According to r2SCAN, for the best-conducting or the mean polarisation, TbAu₂Si₂ [I4/mmm, no. 139] (remark: above a zero of ε1 at 1.70 eV that is too damped to count) has a lowest plasmon energy for the most conductive or the average polarisation of 15.40 eV.

According to MACE-MPA-0 (machine-learned potential), Zr at the La position (Zr_La) in La₂Ir₃CoSi₄ [P4̄m2, no. 115] (1-in-6 replacement) has a ΔE_sub of 0.73 eV.

According to RPBE, the (202̄5) surface plane of Y₂Ni₃Ga [R3̄m, no. 166] has a RPBE E_ads(N₂, molecular) of -1.13 eV.

At the r2SCAN meta-GGA level, Y₃Pd₂ [R3̄, no. 148] shows a zz component of the Pd electric-field-gradient tensor in its principal axis system of -8.97 ×10²¹ V/m², a (Vxx − Vyy)/Vzz at the Pd site of 0.57, an absolute value of the nuclear quadrupole coupling constant of palladium of 143 MHz and a highest ν_NQR(Pd) of 40.6 MHz.